DFT results

Y2Pd4Al3 (space group Cmce) by r²SCAN => cell volume V 643.7 Å³, number of atoms in the cell 36